crystal & symmetry & functional & result \\
\hline
beta-PbO$_{2}$ & - & r2SCAN & unit-cell volume 84.60 Å³; number of atoms in the cell 6 \\
HfTaW$_{2}$Si$_{2}$ & Fmm2 & PET-OMat-S (machine-learned potential) & unit-cell volume (Z = 4) 379.2 Å³ \\
Ga$_{6}$N$_{2}$P$_{3}$As & P3m1 & PBEsol & unit-cell volume 209.6 Å³; number of formula units Z 1 \\
In5P2As3 & C2 & r2SCAN & unit-cell volume 546.6 Å³; number of formula units Z 2 \\
Y$_{2}$Pt$_{2}$Sn & Immm & r2SCAN & unit-cell volume (10 atoms) 219.5 Å³ \\
CoPd2Ni2 & I4mm & PET-OMat-S (machine-learned potential) & unit-cell volume 127.3 Å³; number of atoms in the cell 10 \\
LaCeIr$_{2}$Ga$_{6}$ & Amm2 & r2SCAN & unit-cell volume 388.8 Å³; number of formula units Z 2 \\
Mg$_{2}$SnS$_{4}$ & Cmmm & r2SCAN+rVV10 & unit-cell volume (Z = 2) 281.8 Å³ \\